Calculated properties

Formula & Symmetry & Case & Functional & Remark & Result \\
\hline
Ti6C2N & P42/mnm & - & DFT (r2SCAN) & - & magnetic moment 0.0 μB/atom \\
Ba1 Cu4 Mg4 Sr1 & Cmmm, No. 65 & - & revTPSS & - & density of states within about 0.4 eV of the Fermi level 0.563 states/eV per atom \\
Ag1 Mg6 Rh1 & I4/mmm, No. 139 & - & DFT (r2SCAN) & - & bulk modulus 56 GPa \\
Cr1 F8 Sn2 Sr1 & Pmmm, No. 47 & - & hybrid DFT (HSE06) & - & calculated band gap 3.6 eV \\
Ba1 Ir1 O6 Sb1(0001) surface & P312, No. 149 & terminated by half a plane of Ba over 3 O & DFT (r2SCAN) & - & moment within spheres of topmost atoms (Ir) 0.81 μB \\
magnesium phosphide & P$\bar{3}$m1, No. 164 & - & DFT (r2SCAN) & - & elastic constant (C11) 125 GPa; elastic constant (C12) 56.4 GPa; elastic constant (C13) 30.9 GPa; elastic constant (C33) 111 GPa; elastic constant (C44) 32.6 GPa; elastic constant (C14) -19.3 GPa \\
Cu1 Ra1 Se3 Y1 & Cmcm, No. 63 & - & r²SCAN+rVV10 & - & distance to the next valence band 0.03 eV \\
Ag2 Si3 Y3 & Cmcm, No. 63 & - & DFT (r2SCAN) & - & magnetic moment 0.1 μB/atom \\
Ba2 In1 S5 Sm1 & Cmc2$_{1}$, No. 36 & - & r²SCAN+rVV10 & - & electrons per atom (filled shells, Ba 5p) 6.0; band centre from the valence band top (filled shells, Ba 5p) -11.62 eV; electrons per atom (filled shells, Sm 5d) 1.8; electrons per atom (filled shells, In 5s) 0.9; band centre from the valence band top (filled shells, In 5s) -6.04 eV; electrons per atom (filled shells, In 5p) 1.6 \\
Cr1 Fe1 Ge2 & Fm$\bar{3}$m, No. 225 & - & MACE-MPA-0 (machine-learned potential) & - & bulk modulus 79 GPa \\
Al3 C3 Mn4 Zr2 & C2/c, No. 15 & - & DFT (r2SCAN) & - & elastic constant (C44) 116 GPa; elastic constant (C55) 118 GPa; elastic constant (C66) 123 GPa; elastic constant (C15) 1.4 GPa; elastic constant (C25) -2.3 GPa; elastic constant (C35) -1.8 GPa \\
Ba2 Ca1 O1 Sb2 Sr1 & Immm, No. 71 & at T = 300 K & r²SCAN+rVV10 & - & median speed (heat carriers along the best direction) 1.7 km/s; median lifetime (heat carriers along the best direction) 8.3 ps \\
Nb1 P1 Ru1 & Pnma, No. 62 & - & DFT (r2SCAN) & - & plasma frequency 1.94 eV; rms Fermi velocity 3.07 ×10⁵ m/s; resistivity times mean free path 41.5 ×10⁻¹⁶ Ω m²; lowest plasma frequency 1.51 eV; highest plasma frequency 2.13 eV; resistivity times mean free path along best axis 32.4 ×10⁻¹⁶ Ω m² \\
antiperovskite Fe$_{3}$CuN & - & - & DFT (r2SCAN) & - & density 7.51 g/cm³ \\
wurtzite gallium(III) nitride & P6$_{3}$mc, No. 186 & F at an interstitial site complexed with Ge substituting for Ga & DFT (r2SCAN) & F_i can rearrange into a lower defect & binding energy (positive if they attract) (Ge_Ga(+1) + F_i(+1) → Ge_Ga–F_i(+2)) -0.55 eV; binding energy (positive if they attract) (Ge_Ga(+1) + F_i(-1) → Ge_Ga–F_i(0)) 0.46 eV \\
ErSb(100)/Cu$_{2}$CdSnTe$_{4}$(001) stack & - & - & r²SCAN+rVV10 with HSE06 band edges & this method failed a lab check: a barrier's change between two metals on one substrate; 4f levels left out & electron barrier 0.00 eV; hole barrier 0.51 eV \\
N3 P1 Ti4 & P6$_{3}$/mmc, No. 194 & - & DFT (r2SCAN) & - & shear modulus 169 GPa; Young's modulus 414 GPa \\
full-Heusler CrCo$_{2}$In & - & Ag substituting for In, 1 out of 8 & DFT (r2SCAN) & - & density of states within about 0.4 eV of the Fermi level 1.080 states/eV per atom; spin polarisation near the Fermi level 8.47 %; net spin moment of the cell 33.22 μB; largest spin moment on one atom 2.240 μB \\
Mg4 S1 Se2 Te1 & R3m, No. 160 & - & DFT (r2SCAN) & - & volume 27 Å³/atom \\
ordered LaGa$_{0.5}$Al$_{0.5}$ & Amm2, No. 38 & - & DFT (r2SCAN) & - & mean interband ε2 from 800 to 2500 nm 29 \\
Hg2BeTe3 & Cmc21 & F on Te's site, site 8b at 0.15 0.19 0.39, in the growth that favours it most & r²SCAN+rVV10 with HSE06 band edges & - & formation energy with Fermi level in mid gap 1.80 eV \\
Ca2 Cu3 O5 & Immm, No. 71 & - & DFT (r2SCAN) & - & magnetic moment 0.0 μB/atom \\
TiCo5 & Cmmm & (100) surface, 5.2 Å film & DFT (r2SCAN) & doubtful & magnetic moment 1.3 μB/atom \\
Al2 Ir1 La1 & Cmcm, No. 63 & - & DFT (r2SCAN) & - & states at the Fermi level per eV per atom of its element (La 5d) 1.02; states at the Fermi level per eV per atom of its element (La 4f) 0.084; states at the Fermi level per eV per atom of its element (Ir 5d) 0.38; states at the Fermi level per eV per atom of its element (Al 3p) 0.52 \\